First-principles data

According to HSE, SrGeS2 in C2/m has a calculated E_g of 0.88 eV. At the r²SCAN+rVV10 level, I6Li3Na2Tl in C2/m, #12 shows a calculated E_g (direct) of 3.82 eV and a calculated band gap including spin-orbit coupling of 2.83 eV. At the GGA-PBEsol level, AuLi6 in Cmcm, #63 shows an average volume per atom of 18.1 Å3/atom. According to r²SCAN+U, Ba3Fe10SnO20 in C2/m has a density-of-states mass of conduction electrons of 16 m0, an effective density of states in the conduction band at 300 K of 1.5e+21 cm⁻³, an energy separation to the next conduction band of the same spin of 0.00 eV, an effective mass (holes) of 10 m0, a m*_DOS,h of 7.0 m0 and an effective density of states at the valence band edge at 300 K of 4.6e+20 cm⁻³. According to r²SCAN, K2VO2F3 in Pnma has a size of the O NMR quadrupolar coupling C_Q of 2.51 MHz and a maximum oxygen nuclear quadrupole resonance (NQR) frequency of 0.682 MHz. At the r²SCAN level, CoFeIr in I4mm, #107 shows an interband part of Im ε(ω) at a photon energy of 0.5 eV of 28, an interband part of Im ε(ω) at a photon energy of 0.75 eV of 35, an interband part of Im ε(ω) at a photon energy of 1 eV of 46, an interband part of Im ε(ω) at a photon energy of 1.25 eV of 33, an interband part of Im ε(ω) at a photon energy of 1.5 eV of 26 and an interband part of Im ε(ω) at a photon energy of 2 eV of 23. At the r²SCAN+rVV10 level, YH2(111) on top of HfN(100) shows a work of separation of 1.74 J/m², a d_min (film–substrate) of 1.92 Å and a contact potential difference (CPD) of 0.697 eV. According to B3LYP, of the electrons alone, at long wavelengths, CuAu-type In0.5Ga0.5P has a Δn of 0.013 and a refractive index of 3.095. At the r²SCAN level, Au4TiZr2 in I4/mmm, #139 shows a largest atomic magnetic moment of 0.54 μ_B, a J_s of 0.06 T, an abs(P(E_F)) of 10 % and an energy by which FM order is favored over the best competing order of 4 meV per magnetic atom. According to r²SCAN, Mn9NbZr2 in R-3m, #166 has a normalized volume derivative of the magnetic moment, (V/M)(dM/dV) of 1.26 and a bulk modulus B of 82.8 GPa. At the r²SCAN+rVV10 level, PbS3U in Pnma, #62 shows a mean atoms-in-molecules (AIM) basin volume for Pb of 26.8 Å³, a mean atoms-in-molecules (AIM) basin volume for U of 19.8 Å³ and a mean atoms-in-molecules (AIM) basin volume for S of 29.4 Å³. According to r²SCAN, Nb4AsP3 in Pmm2 (-3% biaxial strain in the (001) plane) (remark: without LO-TO splitting) has a top zone-centre optical mode of 397 cm^-1. According to r²SCAN+rVV10 with HSE06 band edges, a hexagonal C(0001)/Ca3GeO(110) Schottky contact (remark: this method failed a lab check: a barrier's change between two metals on one substrate) has an n-type Schottky barrier height of 0.74 eV and a p-type Schottky barrier height of -0.13 eV. At the r²SCAN with HSE06 band edges level, V on Si's site in 10H-SiC in P3m1 (site 1c at 2/3 1/3 0.7, in the growth that favours it most) shows a formation energy (charge +1, Fermi level at VBM) of 1.11 eV, a formation energy (charge 0, Fermi level at VBM) of 2.61 eV and a formation energy (charge -1, Fermi level at VBM) of 5.01 eV. According to r²SCAN+U, BaMn4O12Sr3 in P-6m2, #187 has an effective mass of electrons of 2.80 m0. At the r²SCAN level, TlGeSbO6 in P-31c shows a Ge 4p orbital occupancy per atom of 0.9, a normalized first moment of the occupied Ge 4p projected density of states about the VBM of -4.06 eV, a Sb 5s orbital occupancy per atom of 0.7, a normalized first moment of the occupied Sb 5s projected density of states about the VBM of -7.61 eV, a Sb 5p orbital occupancy per atom of 1.1 and a normalized first moment of the occupied Sb 5p projected density of states about the VBM of -4.15 eV. According to HSE, the (100) surface plane of Nb9O25V in I-4, #82 (top layer O, then Nb (out of NbO), O (out of NbO2), a half layer of O, NbO (out of NbO2), O (out of NbO) and O, from the bulk band edges) has an E_vac − E_CBM of 3.59 eV. At the r²SCAN level, C4NbTi3 in Pm-3m, #221 shows an E_f of -0.92 eV/atom. At the r²SCAN level, Ag2CaGa3 in P6/mmm, #191 shows an Ag 4d orbital occupancy per atom of 9.7, an E_F-referenced center of mass of the occupied Ag 4d partial DOS of -5.68 eV, a Ga 4s orbital occupancy per atom of 1.2, an E_F-referenced center of mass of the occupied Ga 4s partial DOS of -6.73 eV, a Ga 4p orbital occupancy per atom of 2.6 and an E_F-referenced center of mass of the occupied Ga 4p partial DOS of -3.41 eV. According to HSE, a random solid solution of In1.3Lu0.7Si2O7 in C2/m, #12 has a calculated E_g of 5.12 eV. According to r²SCAN, CoMn3 in Immm, #71 (remark: the magnetic order is undecided) has a magnetization M of 0.00 μB/atom. At the r²SCAN+rVV10 level, LaO6SnTa in P-1, #2 (NM calculation) shows a ρ_calc of 7.55 g/cc and a crystal binding energy relative to isolated atoms of 6.69 eV/atom. According to r²SCAN, Ba2Ho(BO3)2Cl in P21/m has a main component V_zz of the EFG tensor at Cl of -1.34 ×10²¹ V/m², an electric field gradient asymmetry η at the chlorine nucleus of 0.76, a size of the Cl NMR quadrupolar coupling C_Q of 2.65 MHz and a maximum chlorine nuclear quadrupole resonance (NQR) frequency of 1.45 MHz. At the r²SCAN level, B3GaMo3 in Cmcm, #63 shows a ρ_calc of 8.53 g/cc, a formation energy ΔE_cp relative to the most competing phases of 30 meV/atom, a crystal binding energy relative to isolated atoms of 5.90 eV/atom and a density of states at the Fermi level of 0.34 per eV per atom.